| Compound | Symmetry | Theory | Result |
|---|---|---|---|
| wurtzite InP | P63mc | LDA | unit cell volume (4 atoms) 99.57 Å³ |
| NbS$_3$Te$_3$Ti$_2$ | P3m1, #156 | rev-vdW-DF2 | unit-cell volume (Z = 1) 200.8 Å³ |
| AcPt$_3$ | Pm$\bar{3}$m, #221 | r2SCAN | conventional cell volume 79.48 Å³; number of formula units Z 1 |
| GeO$_8$SiZr$_2$ | I$\bar{4}$m2, #119 | LDA | unit cell volume 265.9 Å³; number of formula units Z 2 |